{"compound": "CrNi2", "space_group": "No. 63", "method": "DFT (r2SCAN)", "energy above hull [meV/atom]": 38, "cohesive energy [eV/atom]": 4.23, "states at Fermi level [per eV per atom]": 1.16, "unenhanced Sommerfeld coefficient [mJ/(mol K²)]": 8.19, "density [g/cm³]": 8.45}
{"compound": "In3(BF4)2", "space_group": "R-3m", "method": "DFT (r2SCAN)", "energy above hull [meV/atom]": 61, "cohesive energy [eV/atom]": 4.50, "states at Fermi level [per eV per atom]": 0.15, "unenhanced Sommerfeld coefficient [mJ/(mol K²)]": 4.7, "density [g/cm³]": 3.83}
{"compound": "Rh2NiSi", "space_group": "No. 225", "method": "DFT (r2SCAN)", "energy above hull [meV/atom]": 56, "cohesive energy [eV/atom]": 5.56, "states at Fermi level [per eV per atom]": 0.55, "unenhanced Sommerfeld coefficient [mJ/(mol K²)]": 5.20, "density [g/cm³]": 9.77}
{"compound": "Ca3Al2Sn2", "space_group": "No. 71", "method": "DFT (r2SCAN)", "energy above hull [meV/atom]": 10, "cohesive energy [eV/atom]": 3.42, "states at Fermi level [per eV per atom]": 0.26, "unenhanced Sommerfeld coefficient [mJ/(mol K²)]": 4.34, "density [g/cm³]": 3.47, "formation energy with spin-orbit coupling [eV/atom]": -0.574}
{"compound": "V6WMo5", "space_group": "Immm", "method": "DFT (r2SCAN)", "energy above hull [meV/atom]": 2, "cohesive energy [eV/atom]": 5.47, "states at Fermi level [per eV per atom]": 0.66, "unenhanced Sommerfeld coefficient [mJ/(mol K²)]": 18.6, "density [g/cm³]": 9.37, "formation energy with spin-orbit coupling [eV/atom]": -0.119}
{"compound": "Ni2PdSi", "space_group": "Cmcm", "method": "DFT (r2SCAN)", "energy above hull [meV/atom]": 44, "cohesive energy [eV/atom]": 4.97, "states at Fermi level [per eV per atom]": 0.51, "unenhanced Sommerfeld coefficient [mJ/(mol K²)]": 4.84, "density [g/cm³]": 8.67}
{"compound": "Y2CuTe4", "space_group": "No. 227", "method": "r²SCAN+rVV10", "energy above hull [meV/atom]": 91, "cohesive energy [eV/atom]": 4.40, "states at Fermi level [per eV per atom]": 0.39, "unenhanced Sommerfeld coefficient [mJ/(mol K²)]": 6.51, "density [g/cm³]": 5.62, "formation energy with spin-orbit coupling [eV/atom]": -1.135}
{"compound": "Y2FeAuC", "space_group": "No. 123", "method": "DFT (r2SCAN)", "energy above hull [meV/atom]": 0.0, "cohesive energy [eV/atom]": 5.36, "states at Fermi level [per eV per atom]": 0.36, "unenhanced Sommerfeld coefficient [mJ/(mol K²)]": 4.30, "density [g/cm³]": 7.93, "formation energy with spin-orbit coupling [eV/atom]": -0.585}